Computed values

cubic BaSnO₃; HSE06 hybrid DFT; valence band complexity factor Nv*K* from HSE06: 4.6; valence-band DOS effective mass md* from HSE06: 5.17 m_0; minimum effective mass of holes over all directions at the HSE06 level: 1.88 m_0; HSE06-calculated hole mass mh along the highest-mass direction: 1.88 m_0; HSE06 minimum direct VB1–VB2 splitting near the VBM: 0.00 eV; assured p-type complexity factor at the HSE06 level: 4.6